DFT results

formula & space group & method & result \\
\hline
InSb3SeTe5 & R3m & sX-LDA & computed lowest direct bandgap 0.348 eV \\
chalcopyrite MgSnP2 & - & a fit to the RPA's screening (on r2SCAN's bands) & inverse screening length 1.16 Å⁻¹ \\